Simulation summary

Li$_{2}$O$_{4}$SiSr in P3$_{1}$21 was studied in r2SCAN, where its ρ equals 3.56 g cm⁻³, its signed distance to the hull of all other phases (positive above) equals -20 meV atom⁻¹ and its atomization energy per atom equals 5.52 eV/atom. An isolated sheet of hafnium zirconium sulfide (HfZrS$_{4}$) in P2/m (2 monolayers) was studied in optB88-vdW, where its energy of cleavage equals 0.4 J/m^2. kesterite Cu$_{2}$Se$_{4}$SiZn was studied in r2SCAN, where its magnetic moment equals 0.0 Bohr magnetons per atom. Within GLLB-SC, c-BN (-3% equibiaxial strain in (110), other strain components zero) is found to have a CBM effective mass of 0.39 m₀. Within r2SCAN, iron lead arsenide (FePbAs) in Pmma is found to have a max. atomic moment of 2.91 Bohr magnetons, a J$_{s}$ of 0.00 T, a magnitude of the spin polarization at the Fermi level of 0.0 % and an energy of the lowest non-ferromagnetic order relative to the ferromagnetic state of -8 meV per magnetic atom. calcium hydride (Ca$_{2}$H) in R$\bar{3}$m (NSP calculation) was studied in r2SCAN, where its enthalpy of formation equals -0.1 eV/atom. the Ba-Ga-Sn compound BaGaSn in P6$_{3}$/mmc was studied in r2SCAN, where its average volume per atom equals 32 Å³/atom. Within r2SCAN, CSi in P$\bar{6}$m2 (remark: doubtful: it includes the strain energy of another functional's geometry) is found to have a total energy per atom referenced to the zinc-blende (B3) structure of 1479 meV atom⁻¹. Within r2SCAN, Chevrel LiMo$_{6}$S$_{8}$ is found to have a minimum directional plasma frequency of 1.69 eV, a largest principal plasma frequency of 2.01 eV, an rms Fermi velocity of 2.15 10⁵ m/s, a ρ$_{0λ}$ of 33.7 10⁻¹⁶ Ω m², a ρ$_{0λ}$ along the optimal transport axis of 28.0 10⁻¹⁶ Ω m² and a ρλ along the worst axis of 37.5 10⁻¹⁶ Ω m². Within r2SCAN, BaBe4O5 in Fmm2 is found to have a calculated minimum direct band gap of 3.44 eV. rubidium sodium manganese oxide (RbNaMn$_{2}$O$_{4}$) in C2/m was studied in r2SCAN+U+rVV10, where its calculated band gap equals 2.2 eV. Heusler LiNi$_{2}$Sn was studied in PBEsol, where its lowest ω$_{opt}$(Γ) (< 0 if imaginary) equals 156.2 cm^-1.